DFT results

crystal & space group & measured & theory & result \\
\hline
vacancy-ordered double perovskite Rb$_2$TiCl$_6$ & - & formation enthalpy -1767 kJ/mol & r2SCAN+rVV10 & formation energy from the elements -2.19 eV/atom \\
BiCoRuO$_6$ & P312, no. 149 & - & r2SCAN+U & Bi 6s partial density of states at the Fermi level per eV per Bi atom 0.058; Bi 6p partial density of states at the Fermi level per eV per Bi atom 0.030; Co 3d partial density of states at the Fermi level per eV per Co atom 0.15; Ru 4d partial density of states at the Fermi level per eV per Ru atom 0.58; O 2p partial density of states at the Fermi level per eV per O atom 0.19 \\